DFT results

| Crystal | Space group | Method | Calculated band gap [eV] |
|---|---|---|---|
| BiCl3 (bismuth chloride) | Pnma | HSE06 | 4.29 |
| ordered CsTe0.5Se1.5 | Cm | HSE06 | 1.98 |